Computed values

In2Se3-oct on MoSe2
functional: r2SCAN+rVV10
binding energy: 15.4 meV/Å²
spacing: 3.46 Å
interface dipole: 0.176 eV

RuB [Immm, #71]
functional: DFT-r2SCAN
states at the Fermi level: 0.29 per eV per atom

Hf11Ga10 [I4/mmm, #139]
functional: DFT-r2SCAN
plasma frequency: 1.35 eV
rms Fermi velocity: 1.68 ×10⁵ m/s
resistivity times mean free path: 49.8 ×10⁻¹⁶ Ω m²
lowest plasma frequency: 1.21 eV
highest plasma frequency: 1.58 eV
resistivity times mean free path along best axis: 35.7 ×10⁻¹⁶ Ω m²

Cs2Cu2IrO6 [R-3m, #166]
functional: r2SCAN+U
colour CIELAB (L*): 64
colour CIELAB (a*): -12
colour CIELAB (b*): 17
colour CIELAB (C*): 21

TaBO4 [I41/a]
functional: DFT-HSE06
theoretical least direct gap: 4.92 eV
density: 8.78 g/cm³
energy above competing phases: 223 meV/atom
lab value: TaBO4 (behierite, I41/amd): density = 7.86 g/cm³

chalcopyrite CdSnP2
functional: HSE06 with spin-orbit coupling where it matters, at 300 K
density-of-states mass of the holes in HSE06: 0.43 mₑ

CrNi2B4 [Immm, #71]
functional: r2SCAN with spin–orbit coupling
orbital moments (spins along c, Cr): -0.019 μB

Mg4Cd2Pb3 [Immm, #71]
functional: DFT-r2SCAN
bulk modulus: 40 GPa